Calculated properties

formula  symmetry  system  functional  remark  result  lab value
Sc6MoO12  R-3  holes  r2SCAN+SOC  -  thermoelectric power at 900 K and a carrier density of 1e+18 cm⁻³ 840 μV/K; thermoelectric power at 900 K and a carrier density of 1e+19 cm⁻³ 642 μV/K; thermoelectric power at 900 K and a carrier density of 1e+20 cm⁻³ 444 μV/K; thermoelectric power at 900 K and a carrier density of 1e+21 cm⁻³ 249 μV/K  -
Na2Hg2PoO6  C2/m  -  DFT-HSE06  -  calculated lowest direct bandgap 3.07 eV; calculated E_gap with SO coupling 2.78 eV; calculated minimum direct band gap with spin-orbit coupling 3.09 eV  -
1T-Cl2V  -  -  BLYP  it relaxed far from the starting structure  unit cell dimension a 3.665 Å; length of lattice vector c 11.389 Å  a = 3.6, c = 5.83 Å (CdI2 type, X-ray powder diffraction)
Al5HfMnNi  I4mm  -  r2SCAN+SOC  -  orbital magnetic moment of nickel with spins along c 0.010 μ_B; orbital magnetic moment of nickel with spins along the a axis 0.017 μ_B  -
w-AlN  -  complex of a Ga atom occupying an Al lattice site and a C atom occupying a N lattice site  DFT-HSE06  -  metastable charge-state transition level (3+/4+) referenced to the VBM 0.34 eV; metastable charge-state transition level (3+/4+) under the CBM 5.26 eV; metastable charge-state transition level (2+/3+) referenced to the VBM 0.86 eV; metastable charge-state transition level (2+/3+) under the CBM 4.74 eV  -
C10Cl8  P21/c  F atom occupying a Cl lattice site, site 4e at 0.25 0.57 0.26, in equilibrium with the phases into which the crystal would decompose  r2SCAN+rVV10 with HSE06 band edges  -  formation energy with the Fermi level at midgap 0.40 eV  -
CaNbO4 (110)  P-1  -  DFT-r2SCAN  -  surface ionisation energy 6.17 eV  -
RhSnZr  P-62c  -  DFT-r2SCAN  -  d_NN(Rh–Sn) 2.69 Å; d_NN(Zr–Rh) 2.82 Å  -